Within r²SCAN, BaPb2F6 [Immm] is found to have a low-frequency dielectric constant of 27.2. Within HSE, Na4NiPdC12 [P4/mmm] is found to have a low-frequency dielectric constant of 7.1. Within r²SCAN, VBO4 [I-4] is found to have a low-frequency dielectric constant of 7.4. Within GGA-PBEsol, Rb2SnTeO6 [R3] is found to have a low-frequency dielectric constant of 7.9. Within r²SCAN, CdBeO2 [Pna21] is found to have a low-frequency dielectric constant of 10.2. Within RPBE, BaEr2ZnO5 [Pnma] is found to have a low-frequency dielectric constant of 25.2. As measured, it has a static permittivity of 16.3 (ceramic, at 9.9 GHz). SrH4O2BrCl [Cm] was studied in r²SCAN, where its low-frequency dielectric constant equals 4.8. BaAg2SnSe2S2 [C2] was studied in r2SCAN and r2SCAN+rVV10, where its low-frequency dielectric constant equals 12.9. Within r²SCAN, LiCa4B3N6 [Im-3m] is found to have a low-frequency dielectric constant of 13.5. Within r2SCAN and r2SCAN+rVV10, ZrSnSe4 [Imm2] is found to have a low-frequency dielectric constant of 18.9. α-OsP4 [P21/c] was studied in r²SCAN, where its low-frequency dielectric constant equals 19.6. Within r²SCAN, double perovskite La2MgTiO6 is found to have a low-frequency dielectric constant of 32.2. When it is measured, the static permittivity is 29 (ceramic, microwave frequency). La4Bi2O9 [P1] was studied in r²SCAN, where its low-frequency dielectric constant equals 17.9. Within r2SCAN and r2SCAN+rVV10, Al5Sb3Te3 [Pmm2] is found to have a low-frequency dielectric constant of 10.4. anticotunnite Li2O (-2.4% isotropic strain within the (001) plane) was studied in GGA-PBEsol, where its low-frequency dielectric constant equals 11.7. In the lab, unstrained Li2O (Fm-3m) shows a static permittivity of 6 (at 7-15 GHz, before irradiation, microwave cavity perturbation). Within r²SCAN, LaAuSe2 [C2/m] (-1% isotropic strain within the (001) plane) is found to have a low-frequency dielectric constant of 14.1. Ba2Cu3F12 [P-1] was studied in PBEsol+U, where its low-frequency dielectric constant equals 10.2. Within r²SCAN, Ag7PS6 [P213] is found to have a low-frequency dielectric constant of 15.8. Mg2CdZn2O5 [R3m] was studied in GGA-PBEsol (remark: doubtful), where its low-frequency dielectric constant equals 9.2. Within r²SCAN, MoCr2Si6 [C222] is found to have a low-frequency dielectric constant of 55.1. Within r²SCAN, MgZn3S2Se2 [Cmm2] is found to have a low-frequency dielectric constant of 8.4. RbO2Cl [Cmcm] (constrained to the CsO2Cl lattice) was studied in r²SCAN (remark: doubtful: two programs disagree under PBEsol), where its low-frequency dielectric constant equals 9.1. Within r²SCAN, ScInS2 [R3m] is found to have a low-frequency dielectric constant of 74.5. Within r2SCAN+D3(BJ)-ATM, Ruddlesden-Popper K3Zn2F7 is found to have a low-frequency dielectric constant of 7.3.